Calculations on rhombohedral Sr7TeI12 (R-3) with r2SCAN+rVV10 yield a calculated least direct gap of 4.03 eV and a calculated band gap with spin-orbit coupling of 3.60 eV.
Calculations on the (110) surface of VGeO4 (I41md) (8.9 Å film) with DFT-HSE06 yield a calculated band gap of 2.25 eV.
Calculations on Ba2GaAl (R3m) with r2SCAN+rVV10 yield a volume of 39.8 Å³ per atom.
Calculations on monoclinic TaPt2SeS4Te (Cm) with DFT (LDA) (remark: doubtful: it includes the strain energy of another functional's geometry) yield an energy of mixing from TaPt2Se5Te and TaPt2S5Te in the Cm structure of -18.43 meV/atom.